{"formula": "C2TaV2", "sg": "R-3m, no. 166", "xc": "vdW-DF3-opt1", "formation energy [eV per atom]": -0.59}
{"formula": "CoPd2", "sg": "Immm, no. 71", "xc": "r²SCAN", "formation energy [eV per atom]": 0.01}
{"formula": "La2Zn2O5", "sg": "Pnma", "xc": "r²SCAN", "formation energy [eV per atom]": -2.72}
{"formula": "BaCuO5Ru", "sg": "C2/c, no. 15", "xc": "r2SCAN+U", "formation energy [eV per atom]": -1.51}
{"formula": "Au3Hf3Ir2", "sg": "P-62m, no. 189", "xc": "r²SCAN", "formation energy [eV per atom]": -0.76}
{"formula": "Ni4Sn7As6", "sg": "R-3", "xc": "r²SCAN", "formation energy [eV per atom]": -0.10}
{"formula": "ordered Hg0.5Cd0.5Te", "sg": "Pmn21, no. 31", "xc": "r2SCAN+rVV10", "formation energy [eV per atom]": -0.33}
{"formula": "AsBiMg2Sr", "sg": "P3m1, no. 156", "xc": "PET-MAD-S 1.6 (machine-learned potential)", "formation energy [eV per atom]": -0.93}
{"formula": "Br2I2OW", "sg": "P1, no. 1", "xc": "LDA", "remark": "doubtful: it includes the strain energy of another functional's geometry", "formation energy [eV per atom]": -1.14}
{"formula": "Ba8N2S", "sg": "C2/m, no. 12", "xc": "r2SCAN+rVV10", "formation energy [eV per atom]": -0.73}
{"formula": "SrAl4O7", "sg": "C2/c", "xc": "r²SCAN", "formation energy [eV per atom]": -3.32}
{"formula": "CaNiPb", "sg": "P4/nmm", "xc": "r²SCAN", "formation energy [eV per atom]": -0.33}
{"formula": "Ce3PbSe8Tl3", "sg": "R-3m, no. 166", "xc": "r2SCAN+rVV10", "formation energy [eV per atom]": -1.31}
{"formula": "AuC2GeHf4", "sg": "P-6m2, no. 187", "xc": "r²SCAN", "formation energy [eV per atom]": -0.84}
{"formula": "ψ-Au3In2", "xc": "HSE", "remark": "doubtful: it includes the strain energy of another functional's geometry", "formation energy [eV per atom]": -0.20}
{"formula": "Ag2CdSSnTe3", "sg": "Cm, no. 8", "xc": "rev-vdW-DF2", "remark": "doubtful: it includes the strain energy of another functional's geometry", "formation energy [eV per atom]": -0.20}